Computed values

crystal & symmetry & method & result \\
\hline
Cu2ZrGe & No. 63 & r²SCAN & electrons per atom (filled shells, Ge 4p) 3.5; band centre from the Fermi level (filled shells, Ge 4p) -3.74 eV \\
Pt2GaSn & P21/m & r²SCAN & electrons per atom (filled shells, Sn 5s) 1.4; band centre from the Fermi level (filled shells, Sn 5s) -7.76 eV; electrons per atom (filled shells, Sn 5p) 2.4; band centre from the Fermi level (filled shells, Sn 5p) -3.99 eV \\
CuInO(PO4) & No. 62 & r²SCAN & electrons per atom (filled shells, Cu 3d) 9.2; band centre from the valence band top (filled shells, Cu 3d) -1.89 eV; electrons per atom (filled shells, In 5s) 0.5; band centre from the valence band top (filled shells, In 5s) -6.37 eV; electrons per atom (filled shells, In 5p) 0.7; band centre from the valence band top (filled shells, In 5p) -4.96 eV \\
InAlS3 & No. 36 & r2SCAN+rVV10 & electrons per atom (filled shells, In 5s) 0.9; band centre from the valence band top (filled shells, In 5s) -5.77 eV; electrons per atom (filled shells, In 5p) 1.5; electrons per atom (filled shells, Al 3p) 1.6; electrons per atom (filled shells, S 3p) 4.7; band centre from the valence band top (filled shells, S 3p) -2.01 eV \\